Computed values

Q: What does r²SCAN give for Ta3W2 (I4/mmm)?
A: The R at λ = 450 nm is 50 %, the R at λ = 550 nm is 53 %, the R at λ = 633 nm is 53 % and the R at λ = 650 nm is 53 %.

Task: estimate the r²SCAN result for the (110) cubic AsRb3S4 surface (I-43m, #217).
Answer: VBM depth below vacuum 3.79 eV